- BaMo2O2(P2O7)2 (P21/c): r2SCAN+U (remark: without LO-TO splitting) highest optical phonon frequency at Γ 1254 cm-1
- Rh3NiCu2 (P4mm): PET-OMat-S (machine-learned potential) (remark: without LO-TO splitting) highest optical phonon frequency at Γ 249 cm-1
- Ga2AlP3 (C2221, No. 20): DFT (PBEsol) (remark: without LO-TO splitting) highest optical phonon frequency at Γ 440 cm-1
- SeS2 (P1, No. 1): HSE06+D3 (remark: without LO-TO splitting) highest optical phonon frequency at Γ 488 cm-1
- Tl2SiS3 (P-1, No. 2): r2SCAN+rVV10 (remark: without LO-TO splitting) highest optical phonon frequency at Γ 565 cm-1
- InAl3As4 (P-43m, No. 215): HSEsol (remark: without LO-TO splitting) highest optical phonon frequency at Γ 375 cm-1
- AuNiP (P4/nmm): DFT (PBEsol) (remark: without LO-TO splitting) highest optical phonon frequency at Γ 343 cm-1
- ZrTaP (P-62m): MACE-MPA-0 (machine-learned potential) (remark: without LO-TO splitting) highest optical phonon frequency at Γ 391 cm-1
- rock salt PbSe (Fm-3m, No. 225), +1% equibiaxial strain in (110), other strain components zero: r2SCAN+rVV10 (remark: without LO-TO splitting) highest optical phonon frequency at Γ 37 cm-1 [experimental value: unstrained PbSe (NaCl type, Fm-3m): zone-centre TO phonon 44 cm⁻¹ (77 K)]
- Li2AlRhO4 (P2/m, No. 10): PET-OMat-S (machine-learned potential) (remark: without LO-TO splitting) highest optical phonon frequency at Γ 602 cm-1
- CsTl2TaO4 (Cm, No. 8): r2SCAN meta-GGA (remark: without LO-TO splitting) highest optical phonon frequency at Γ 857 cm-1
- Mn2PdGe (P4/mmm, No. 123): HSE06 hybrid DFT (remark: without LO-TO splitting) highest optical phonon frequency at Γ 230 cm-1